DFT results

Within r²SCAN+rVV10, Re2Al (space group I4/mmm, #139) is found to have a net spin moment of 0.00 μB per atom.

Within r²SCAN, AuCr4S8 (space group F-43m, #216) is found to have a net spin moment of 0.74 μB per atom.

Within r²SCAN+rVV10, La5Sn3 (space group P6_3/mcm, #193) is found to have a net spin moment of 0.36 μB per atom.

Within r²SCAN, sodium peroxide (space group Immm, #71) is found to have a net spin moment of 0.00 μB per atom.

Ba3Ti3O8 (space group Cmcm) was studied in r²SCAN+rVV10, where its net spin moment equals 0.14 μB per atom.

Zr3Sn (space group I4/mmm) was studied in r²SCAN, where its net spin moment equals 0.00 μB per atom.

Within r²SCAN, Ba3NiON2 (space group P4/mmm) is found to have a net spin moment of 0.00 μB per atom.

AcGaIrO6 (space group P312, #149) was studied in r²SCAN, where its net spin moment equals 0.00 μB per atom.

EuGa (space group C2/m, #12) was studied in BEEF-vdW, where its net spin moment equals 3.49 μB per atom.

SrCo4Zn8 (space group I4/mmm, #139) was studied in r²SCAN, where its net spin moment equals 0.43 μB per atom.

Within HSE06, the VPt3 (0001) surface (space group P6_3/mmc, #194) (slab thickness = 8.9 Å) is found to have a net spin moment of 0.35 μB per atom.

Fe3CuPtNi7 (space group Pmmm) was studied in HSE06, where its net spin moment equals 1.37 μB per atom.